compound & space group & case & method & result \\
\hline
Bi0.75Sb0.25O2 & C2/c & disordered solid solution & r2SCAN & volume 14.0 Å³/atom \\
monoclinic Co2Ir & C2/m & - & r2SCAN & elastic constant (C44) 154 GPa; elastic constant (C55) 93.9 GPa; elastic constant (C66) 147 GPa; elastic constant (C15) 38.4 GPa; elastic constant (C25) -8.7 GPa; elastic constant (C35) -42.0 GPa \\